Simulation summary

Compound; Space group; Case; Functional; Remark; Result
Rb2GeB4O9; P21; -; r²SCAN; -; "energy above hull 0.0 meV/atom; cohesive energy 5.91 eV/atom; density 3.28 g/cm³"
Na22.22Si22.22O55.56 glass; -; vanadium incorporated on the Si site; HSE; "this method missed its lab check; a learned potential made the glass; HSE06 spreads holes too much in silica"; "standard deviation over sites of the vertical level above valence band (charge +1 to 0) 0.46 eV; standard deviation over sites of the vertical level above valence band (charge 0 to +1) 0.31 eV; standard deviation over sites of the vertical level above valence band (charge -1 to 0) 0.55 eV; standard deviation over sites of the vertical level above valence band (charge -2 to -1) 0.99 eV"
tetragonal HfZrPd2Cu2Al2; P-4m2; -; HSE; -; computed band gap 0.00 eV
monoclinic Ni3Sn4; C2/m; -; vdW-DF3-opt2; -; "elastic constant C33 169 GPa; elastic constant C44 62.5 GPa; elastic constant C66 48.1 GPa"